Within r2SCAN+rVV10, LaMnSbO [P4/nmm, tetragonal] is found to have a strain at the best simple match to Fe(001) that keeps its symmetry of 4.5 %.